DFT results

Cu2HgGeSe2S2 (space group C2) was studied in r2SCAN+SOC (remark: The undoped crystal's own electrons and holes change the coefficient by 10 μV/K or more up to 10¹⁹ per cm³ at 300 K, up to 10²⁰ at 600 K and up to 10²⁰ at 900 K, and the second set's often at heavier doping and lower temperature too. Those values, of which some even have their sign reversed, hang on the gap, and on giving electrons and holes the same relaxation time. r2SCAN usually makes a gap too narrow. HSE06 gives these bands a gap of 0.74 eV), where its undoped conductivity over relaxation time (300 K) equals 0.26 ×10¹⁸ per Ω m s, its undoped conductivity over relaxation time (600 K) equals 1.1 ×10¹⁸ per Ω m s and its undoped conductivity over relaxation time (900 K) equals 2.6 ×10¹⁸ per Ω m s.
Within PBE0, the lanthanum tantalum oxide La5Ta2O12 (space group C2/m) is found to have a largest atomic moment of 0.17 μB, a magnetisation of 0.00 T and a lead of parallel spins over the best other order of -4 meV per magnetic atom.
Within r2SCAN+rVV10, I4/mmm In(110) on I23 Bi12GeO20(100) is found to have a shortest distance across of 2.10 Å.
Within r²SCAN, Li2NiSc2S5 (space group R-3m) is found to have a density of 3.11 g/cm³, an energy above competing phases of 182 meV/atom, a cohesive energy of 4.60 eV/atom and a states at Fermi level of 0.29 per eV per atom.
Within PET-OMAD-S+D3(BJ) (machine-learned potential), the (100) facet of ordered In0.8Ga0.2N (space group Imm2) (5.2 Å film) is found to have a surface energy of 1.86 J/m2.
Within r²SCAN, CrMn2 (space group P63/mmc) is found to have a magnetic moment of 0.00 μB/atom.
Within r²SCAN, La2Si2O7 (space group C2/m) (remark: elastically unstable) is found to have a density of 4.58 g/cm³. When La2Si2O7 (monoclinic, P21/c) is measured, the density is 4.85 g/cm³.
the strontium chromium ruthenium oxide Sr2CrRuO6 (space group C2/m) was studied in r2SCAN+U, where its electron density of states mass equals 2.0 m_e, its effective density of conduction states at 300 K equals 7.1e+19 per cm³, its distance to the next conduction band of its spin equals 0.03 eV, its distance to the conduction bottom of the other spin equals 1.03 eV, its hole mass equals 3.0 m_e and its hole density of states mass equals 7.1 m_e.
A selenium vacancy (V_Se) in ordered CdSe0.75S0.25 (space group Pmn21) (site 2a at 0 0.16 0.62, in the growth that favours it most) was studied in r2SCAN+rVV10 with HSE06 band edges (remark: further charges may be stable), where its formation energy with Fermi level at valence band top (charge +2) equals -0.51 eV, its formation energy with Fermi level at valence band top (charge +1) equals 0.92 eV and its formation energy with Fermi level at valence band top (charge 0) equals 1.39 eV.
Within MACE-MPA-0 (machine-learned potential), the thallium cadmium lead sulfide Tl2CdPbS4 (space group I-42m) is found to have a volume of 28.2 Å³/atom.
CH4LiN3 (space group P21/c) was studied in HSE, where its calculated band gap equals 5.82 eV.
Within r²SCAN, intermetallic PtZn5 (space group P-62m) is found to have a formation energy of -0.29 eV/atom.